Simulation summary

ordered ScPt2In0.5Al0.5 (space group P-3m1) / DFT-r2SCAN / Sc-site Vzz: -1.88 ×10²¹ V/m² / ηQ(Sc): 0.00 / magnitude of e²qQ/h at the Sc site: 10.0 MHz / highest nuclear quadrupole resonance frequency of scandium: 2.14 MHz / In-site Vzz: 15.4 ×10²¹ V/m² / ηQ(In): 0.00
BaAg2Te2Se6 (space group P-1) / r2SCAN+rVV10 / me* at 16° from b: 0.33 m_e / conduction-band effective mass at 20° from [10−1]: 0.57 m_e / conduction-band effective mass at 19° from [1−11]: 1.2 m_e
BaMgO2 (space group Pnma) / DFT-PBEsol / V/N: 15.4 Å^3/atom
InSb2Se (space group R3m) / r2SCAN+rVV10 / layer strain upon isolation from the bulk: -1.3 % / stacking period per layer in the parent crystal: 7.86 Å / min. interlayer contact length: 3.52 Å
TaRh2Zn (space group I4/mmm) / DFT-r2SCAN / Ta 5d partial density of states at the Fermi level per eV per Ta atom: 0.43 / Rh 4d partial density of states at the Fermi level per eV per Rh atom: 0.22 / Zn 3d partial density of states at the Fermi level per eV per Zn atom: 0.008
Cr3Fe3Ir2N2 (space group Fmmm) / DFT-PBEsol (remark: doubtful) / formation energy: -0.25 eV/atom
Sr2ZnPdO5 (space group Cmc21), F on O's site, site 4a at 0 0.36 0.68 / r2SCAN with HSE06 band edges / ZPL (h⁺ capture at q = 0): 1.32 eV / ΔEb (classical, nonradiative hole capture, q = 0): 0.06 eV
B2 FeCo (space group Pm-3m) / revTPSS / site magnetic moment (max.): 2.83 μ_B / magnetization: 2.42 T / absolute spin polarisation at the Fermi level: 53 % / energy gain of the FM state over the most stable alternative spin configuration: 226 meV per magnetic atom [measured: ordered moment = 2.9 μB (for Fe, ordered alloy, neutron diffraction and magnetometer), saturation magnetisation = 2.433 T (wairauite)]